Task: estimate the HSE06 + SOC result for holes in TiAl3-type TaGa3.
Answer: S (600 K, doping 1e+18 cm⁻³) -14 μV K⁻¹, S (600 K, doping 1e+19 cm⁻³) -13 μV K⁻¹, S (600 K, doping 1e+20 cm⁻³) -10 μV K⁻¹ and S (600 K, doping 1e+21 cm⁻³) 27 μV K⁻¹